Computed values

When half-Heusler TiFeSb is calculated with DFT (r2SCAN), the plasma frequency is 3.17 eV, the √⟨v_F²⟩ is 4.15 ×10⁵ m/s, the ρλ is 20.8 ×10⁻¹⁶ Ω m² and the spin polarisation of the current is -92 %.
When tetragonal Ba4PdAu (P4/mmm) is calculated with DFT (r2SCAN), the plasma frequency is 2.72 eV, the √⟨v_F²⟩ is 4.21 ×10⁵ m/s, the ρλ is 29.1 ×10⁻¹⁶ Ω m², the ω_p,min is 2.67 eV, the largest intraband plasma frequency is 2.81 eV and the product of bulk resistivity and mean free path (ρ_0λ) along the optimal axis is 28.4 ×10⁻¹⁶ Ω m².
When trigonal Hf4Au2CN (P-3m1) is calculated with DFT (r2SCAN), the plasma frequency is 3.34 eV, the √⟨v_F²⟩ is 3.36 ×10⁵ m/s, the ρλ is 16.8 ×10⁻¹⁶ Ω m², the ω_p,min is 1.97 eV, the largest intraband plasma frequency is 3.85 eV and the product of bulk resistivity and mean free path (ρ_0λ) along the optimal axis is 13.0 ×10⁻¹⁶ Ω m².
When BaMg2ZnGa (I4mm) is calculated with DFT (r2SCAN), the plasma frequency is 4.24 eV, the √⟨v_F²⟩ is 5.65 ×10⁵ m/s, the ρλ is 17.5 ×10⁻¹⁶ Ω m², the ω_p,min is 3.75 eV, the largest intraband plasma frequency is 5.08 eV and the product of bulk resistivity and mean free path (ρ_0λ) along the optimal axis is 15.1 ×10⁻¹⁶ Ω m².